With HSE06, we obtain for an O self-interstitial in amorphous Ge33.33O66.67 (at.%) (remark: this method failed its lab check; a learned potential made the glass) a standard deviation of the thermodynamic transition level ε(+1/0) with respect to the VBM, over sites of 0.13 eV, a standard deviation of the thermodynamic transition level ε(0/-1) with respect to the VBM, over sites of 0.29 eV, a standard deviation of the thermodynamic transition level ε(-1/-2) with respect to the VBM, over sites of 0.34 eV and a standard deviation of the thermodynamic transition level ε(0/-2) with respect to the VBM, over sites of 0.31 eV.

Calculations on a neutral Ga-on-Zn antisite in Ca6ZnGa (space group I4/mmm) (32-atom cell) with r2SCAN yield a mean radial displacement of the defect's first coordination shell (positive outward) of -0.003 Å and a maximum change in position of a host atom of 0.006 Å.